crystal, space group, functional, remark, unit cell volume [Å³], number of formula units Z, volume per atom [Å³]
SnGeTe2, "Cm, monoclinic", PET-MAD-S 1.6 (machine-learned potential), doubtful, 243.4, 2, 30.43